Calculated properties

CoNi (C2/m) was studied in PBEsol+DMFT, where its maximum long-time d-shell magnetic moment in the paramagnetic phase equals 0.959 μ_B, its maximum short-time (τ = 0) d-shell moment equals 1.661 μ_B and its quasiparticle mass renormalization equals 2.352.
ZrTiAg (I4mm) was studied in r²SCAN, where its distance between the nearest titanium and silver atoms equals 2.82 Å and its distance between the nearest zirconium and titanium atoms equals 2.96 Å.